Calculated properties

When YIn2N3 (yttrium indium nitride) (P-3m1, #164) is calculated with r²SCAN+rVV10, the conventional cell volume is 78.99 Å³ and the number of atoms in the cell is 6.
When Cu2O (copper oxide) (Cmcm, #63) is calculated with DFT (PBE), the cell volume V (12 atoms) is 165.4 Å³.
When intermetallic Pd2CuSn (P4/mmm, #123) is calculated with r2SCAN meta-GGA, the conventional cell volume is 61.42 Å³ and the number of formula units Z is 1.
We ran r²SCAN+rVV10 on Sn4As2Se (P-3m1, #164) and found that its cell volume (63 atoms) is 1620 Å³ and its volume per atom is 25.71 Å³.
We ran PET-OMat-S (machine-learned potential) on Li2W2O7 (P-1) and found that its cell volume (22 atoms) is 287.1 Å³ and its volume per atom is 13.05 Å³.
We ran DFT-LDA on A15 Mo3Pt (Pm-3n, #223) and found that its conventional cell volume (8 atoms) is 119.8 Å³.
We ran HSE06 hybrid DFT on Y3PSe2 (C2/m, #12) and found that its unit cell volume (12 atoms) is 280.1 Å³.
When intermetallic Sr3Pd2Ag7 (R-3m, #166) is calculated with r2SCAN meta-GGA, the unit cell volume (hexagonal axes, 36 atoms) is 788.4 Å³.
We ran DFT (PBEsol) on TiWCr2 (Fm-3m) and found that its unit cell volume is 212.7 Å³ and its number of formula units Z is 4.
When SnO2 (Fd-3m) is calculated with PBE+D2, the volume of the conventional unit cell is 702.0 Å³, the number of formula units Z is 8 and the volume per atom is 29.25 Å³.
When Ba2SnTe3 (barium tin telluride) (C2/c, #15) is calculated with PET-MAD-S 1.6 (machine-learned potential), the unit cell volume is 971.2 Å³, the number of atoms in the cell is 24 and the volume per atom is 40.47 Å³.
When Hf2NbGe (P4/mmm) is calculated with MS-B86bl, the volume of the unit cell (Z = 1) is 74.66 Å³.
We ran DFT (PBEsol) on Cr3Si-type Mo3Si and found that its unit-cell volume is 114.9 Å³, its number of formula units Z is 2 and its volume per atom is 14.36 Å³.
We ran r2SCAN meta-GGA on TaGe2Sb (R3m, #160) and found that its cell volume (hexagonal axes, Z = 3) is 249.1 Å³ and its volume per atom is 20.76 Å³.
We ran PET-MAD-S 1.6 (machine-learned potential) on Sn5S3Te2 (Immm, #71) and found that its volume of the unit cell is 557.4 Å³, its number of formula units Z is 2 and its volume per atom is 27.87 Å³.
We ran r²SCAN+rVV10 on BiRuO4 (bismuth ruthenium oxide) (C2, #5) and found that its unit cell volume is 473.0 Å³ and its number of atoms in the cell is 36.
When ZnGa2Se4 (zinc gallium selenide) (P-42c, #112) is calculated with HSE06 hybrid DFT, the unit cell volume (14 atoms) is 343.0 Å³ and the volume per atom is 24.50 Å³.
When ScO (scandium oxide) (Pmmn, #59) is calculated with r2SCAN meta-GGA, the volume of the conventional unit cell (Z = 6) is 172.7 Å³ and the volume per atom is 14.39 Å³.
We ran DFT (PBEsol) on L21 ZrPd2Al and found that its conventional cell volume (16 atoms) is 260.2 Å³ and its volume per atom is 16.26 Å³.
We ran PET-MAD-S 1.6+D3(BJ) (machine-learned potential) on Na4SrTe2F2 (P4/mmm, #123) and found that its unit cell volume (Z = 1) is 267.5 Å³.
When VRu2NbN4 (vanadium ruthenium niobium nitride) (P3m1, #156) is calculated with PET-OMat-S (machine-learned potential), the volume of the unit cell (Z = 1) is 81.39 Å³.
When TaPdGe (tantalum palladium germanide) (P6_3mc, #186) is calculated with MS2, the conventional cell volume (6 atoms) is 93.59 Å³ and the volume per atom is 15.60 Å³.
We ran r2SCAN meta-GGA on Mo (Im-3m) and found that its conventional cell volume is 31.28 Å³ and its number of atoms in the cell is 2.
We ran r2SCAN meta-GGA on Bi4Ta6Nb12O13 (bismuth tantalum niobium oxide) (P4/mmm, #123) and found that its cell volume V (Z = 1) is 551.9 Å³.